First-principles data

Crystal	Space group	Method	Result
SrSnZnSb2	Cmc21	PET-OMat-S (machine-learned potential)	unit-cell volume 599.9 Å³; number of formula units Z 4
In5As2Sb3	R-3m	MACE-MPA-0 (machine-learned potential)	volume of the unit cell (hexagonal axes, 30 atoms) 796.5 Å³
CdBr2	P63mc	r2SCAN+rVV10	unit cell volume 172.4 Å³; number of atoms in the cell 6
CoIr3Sb4TeSe3	R3	PET-OMat-S (machine-learned potential)	volume of the unit cell (hexagonal axes, 36 atoms) 743.2 Å³; volume per atom 20.65 Å³
alpha-KHF2	I4/mcm	r2SCAN meta-GGA	volume of the unit cell 212.1 Å³; number of atoms in the cell 16
Ag2Ga2TeS3	C2	r2SCAN meta-GGA	conventional cell volume (16 atoms) 376.8 Å³
CuAlSi2N4	Pc	r2SCAN+rVV10	unit cell volume (16 atoms) 157.4 Å³
CeI2F	P63/mmc	r2SCAN+rVV10	cell volume V (Z = 2) 244.0 Å³
SrWS4	I41/a	MACE-MPA-0 (machine-learned potential)	unit cell volume 632.7 Å³; number of formula units Z 4; volume per atom 26.36 Å³
Sr3Cu2Mg2P4	P-3m1	PET-OMAD-S (machine-learned potential)	conventional cell volume 232.7 Å³; number of formula units Z 1
Rb2ZnSnTe4	I-42m	r2SCAN+rVV10	unit cell volume 554.2 Å³; number of formula units Z 2; volume per atom 34.64 Å³
Gd2SnO4	Pnma	r2SCAN+rVV10	unit cell volume (Z = 4) 469.8 Å³